{"formula": "HfPt4Se9Te", "sg": "P3m1", "xc": "GFN1-xTB (tight binding)", "remark": "doubtful: it relaxed to a cell whose proportions differ from the given one's by over 8%", "unit-cell volume (15 atoms) [Å³]": 299.5}
{"formula": "lithium perchlorate", "sg": "Pnma", "xc": "GGA-PBE", "unit-cell volume (Z = 4) [Å³]": 307.4, "volume per atom [Å³]": 12.81}
{"formula": "HfNiSi", "sg": "F-43m", "xc": "PW91", "unit-cell volume [Å³]": 194.4, "number of formula units Z": 4}
{"formula": "TaW6Mo", "sg": "P4/mmm", "xc": "SevenNet-0 (machine-learned potential)", "unit-cell volume (Z = 1) [Å³]": 130.9, "volume per atom [Å³]": 16.36}
{"formula": "molybdenum diarsenide", "sg": "C2/m", "xc": "GGA-PBEsol", "unit-cell volume [Å³]": 199.0, "number of formula units Z": 4, "volume per atom [Å³]": 16.58}
{"formula": "W3ZrGeSi7", "sg": "I4mm", "xc": "GGA-PBEsol", "unit-cell volume (24 atoms) [Å³]": 341.2, "volume per atom [Å³]": 14.22}
{"formula": "Heusler Ni2NbGa", "sg": "Fm-3m", "xc": "revPBE", "unit-cell volume [Å³]": 218.2, "number of atoms in the cell": 16}
{"formula": "Sn3PtO8", "sg": "Immm", "xc": "WC", "unit-cell volume [Å³]": 290.9, "number of formula units Z": 2}